First-principles data

[DFT (LDA)] Cl2 Nb1 P2 Sb1 [P-6m2, #187]: conventional cell volume = 116.5 Å³, number of formula units Z = 1
[hybrid DFT (HSE06)] copper metavanadate [P-1, #2]: conventional cell volume = 118.3 Å³, number of atoms in the cell = 9, volume per atom = 13.14 Å³
[PET-OMAD-S (machine-learned potential)] MgCd2Se3 [Cmc21]: conventional cell volume (24 atoms) = 659.4 Å³, volume per atom = 27.48 Å³
[DFT (r2SCAN)] Cs2 K1 Mg2 Te4 Tl1 [Cm, #8]: conventional cell volume = 840.2 Å³, number of formula units Z = 2
[PET-MAD-S 1.6 (machine-learned potential)] S4 W1 Zr1 [Pc, #7]: conventional cell volume = 229.4 Å³, number of atoms in the cell = 12
[optB88-vdW] AuCd-type NbPt: conventional cell volume = 65.96 Å³, number of formula units Z = 2
[WC] ordered Mg0.25Hg0.75Se0.25Te0.5S0.25 [Pm, #6]: conventional cell volume (8 atoms) = 231.6 Å³
[DFT (r2SCAN)] PtHg [P4/mmm]: conventional cell volume (Z = 1) = 35.18 Å³